Computed values

At the self-consistent phonons (a learned potential corrected by r²SCAN, on DFT's structure as the potential relaxed it when warm) level, Na8Li(CN2)3(N3)3 in Pm-3m (temperature: 10) shows a SCPH vibrational entropy S_vib at 10 K (r2SCAN-corrected potential) of 0 J/(mol K).